First-principles data

formula, space group, case, method, remark, result, measured
Na2YPuO4, "P2/m, no. 10", -, r2SCAN+U, -, average Bader volume of Na 8.7 Å^3; average Bader volume of Y 12.7 Å^3; average Bader volume of Pu 18.4 Å^3; average Bader volume of O 16.8 Å^3, -
Na4(SeO4)2·3H2O, "Fdd2, no. 43", -, r2SCAN meta-GGA, -, me* (DOS) 0.58 m_e; effective DOS Nc (T = 300 K) 1.1e+19 cm^-3; energy difference between the first and second conduction bands 0.25 eV; effective mass of holes 23 m_e; hole DOS mass mdh 22 m_e; valence-band effective DOS at 300 K 2.6e+21 cm^-3, -
UBi, Pm-3m, -, HSE03, -, calculated Eg 0.00 eV, -
potassium dihydrogen phosphate (KH2PO4), "Fdd2, no. 43", -, r2SCAN meta-GGA, signs depend on the cell's orientation, piezoelectric stress constant (e15) 0.00 C/m²; piezoelectric stress constant (e24) 0.01 C/m²; piezoelectric stress constant (e31) -0.09 C/m²; piezoelectric stress constant (e32) -0.09 C/m²; piezoelectric stress constant (e33) 0.08 C/m², -
potassium pentafluorotellurate (KTeF5), "Pbcm, no. 57", -, r2SCAN meta-GGA, -, hull distance 0.0 meV atom⁻¹; E_coh 3.65 eV atom⁻¹; density ρ 3.58 g/cm3; formation energy with SOC -2.565 eV atom⁻¹, "density = 3.57 g/cm³ (single crystal, X-ray density)"
potassium lutetium double molybdate (KLuMo2O8), "P-3m1, no. 164", -, r2SCAN shifted to the HSE06 gap, -, refractive index in the long-wavelength limit 1.82; high-frequency dielectric constant 3.32; n(589 nm) 1.86; birefringence in the long-wavelength limit 0.042; refractive-index anisotropy at 589 nm 0.043; νd 30, -
BaIrGe3, "I4mm, no. 107", -, vdW-DF-C09, -, electronic density of states near the Fermi level (within about 0.2 eV) 0.362 states/eV per atom, -
CuScSb2S5, Cmc21, "Te on Sb's site, site 4a at 0 0.41 0.19", HSE06 hybrid DFT, -, trap level Et − Ev (0/+) 0.87 eV; donor ionization energy (0/+) 0.71 eV; acceptor ionization energy (-/0) 0.89 eV; trap depth Ec − Et (-/0) 0.69 eV, -
VCoNi14, "Amm2, no. 38", -, r2SCAN meta-GGA, -, average V Bader charge 1.11 e; average Co Bader charge -0.02 e; average Ni Bader charge -0.08 e, -
BaAgInP2, "C2/m, no. 12", -, r2SCAN+rVV10, -, hull distance 99 meV atom⁻¹; E_coh 3.62 eV atom⁻¹; density ρ 5.36 g/cm3, -
SrZn2Sb2, "P-3m1, no. 164", -, r2SCAN+rVV10, "may be too low, without LO-TO splitting", highest phonon frequency ω_max 186 cm-1, -
BaZnGeSi2, "I-4m2, no. 119", -, rev-vdW-DF2, -, enthalpy of formation -0.22 eV atom⁻¹, -
Sr3Co2O5Br2, "Cmce, no. 64", -, r2SCAN+U+rVV10, -, μ0M 0.00 T; FM stabilisation energy against the most favourable competing order -291 meV per magnetic atom, -
LiMgPdSn-type TiFeCoSn, -, -, r2SCAN meta-GGA, -, C11 253 GPa; C12 101 GPa; C44 107 GPa, -
ordered Sc3SiSe0.5S1.5, "C2/m, no. 12", -, r2SCAN meta-GGA, -, bulk modulus K 90 GPa, -
Sr2GeO2S2, "C2/m, no. 12", -, WC, doubtful, directionally averaged hole effective mass (harmonic mean) 1.145 m_e, -
Zr2PdCu, "Amm2, no. 38", -, r2SCAN meta-GGA, -, bulk modulus K 136 GPa, -
AgPtAsO6, P-31c, -, r2SCAN meta-GGA, without LO-TO splitting, top zone-centre optical mode 674 cm-1, -
Y4MnCoSi4, P21/m, -, r2SCAN meta-GGA, -, enthalpy of formation -0.77 eV atom⁻¹, -
Cr2Ti3V(PO4)6, "P1, no. 1", -, r2SCAN+U, -, net magnetization 0.14 μB per atom, -
Cs2CuCdBr6, "I4/mmm, no. 139", -, r2SCAN+rVV10, -, calculated minimum direct energy gap 0.73 eV, -
EuPdZn, "Pnma, no. 62", -, r2SCAN meta-GGA, -, volume scaling exponent of the magnetic moment 0.00; incompressibility K 68.1 GPa, -
Fe2PdO5, "C2/c, no. 15", T = 300 K, r2SCAN+U, -, ω at 50% κph accumulation 73 cm-1; ω at 90% κph accumulation 207 cm-1, -
Ba7PbMn6O20, "Cm, no. 8", temperature: 300, Boltzmann equation in the hybrid HSE06, without scattering by spins, "direction-averaged lattice thermal conductivity κ_lat at 300 K from the HSE06 phonon BTE 1.42 W/(m K); min. principal κL (300 K, BTE, HSE06) 0.81 W/(m K); lattice thermal conductivity anisotropy ratio κ_max/κ_min at 300 K (BTE, HSE06) 2.45", -